Simulation summary

1. InSbTe4 (P-1, #2): GGA-PBEsol mass per unit volume 6.889 g/cc, mean distance to the closest neighbouring atom 3.004 Å, unit cell dimension a 9.299 Å, b 9.379 Å, lattice constant c 10.24 Å, average Te-site bond length (first coordination sphere) 3.038 Å
2. LaMnGaO5 (Pbam): r2SCAN+U mass per unit volume 6.00 g/cc, decomposition energy (negative if stable) -24 meV atom⁻¹
3. a-Se29Te29Ge22As20: r2SCAN+rVV10 (remark: a learned potential made the glass) mass density ρ_m 4.825 g/cc, Young modulus 18.248 GPa, mean coordination number ⟨r⟩ 2.640, average bond length 2.517 Å, E_form -0.028 eV/atom
4. molybdenum indium boride (Mo5InB5) (I-4m2, #119): r²SCAN mass per unit volume 8.42 g/cc, decomposition energy (negative if stable) 14 meV atom⁻¹, cohesion energy 6.05 eV/atom, electronic DOS g(E_F) 0.32 per eV per atom
5. a-Se53As47: r2SCAN+rVV10 (remark: a learned potential made the glass) dens. 4.41 g/cc
6. scandium ruthenium molybdenum oxide (ScRuMoO6) (P-421m, #113): r²SCAN mass per unit volume 5.61 g/cc, decomposition energy (negative if stable) 24 meV atom⁻¹, cohesion energy 5.98 eV/atom, electronic DOS g(E_F) 0.05 per eV per atom
7. Ta-Nb-Ir compound TaNbIr6 (P4/mmm, #123): r²SCAN mass per unit volume 20.01 g/cc, decomposition energy (negative if stable) 5 meV atom⁻¹, cohesion energy 7.83 eV/atom, electronic DOS g(E_F) 0.30 per eV per atom
8. a-Se52As48: r2SCAN+rVV10 (remark: a learned potential made the glass) mass density ρ_m 4.467 g/cc, Young modulus 15.885 GPa, mean coordination number ⟨r⟩ 2.487, average bond length 2.438 Å, E_form -0.016 eV/atom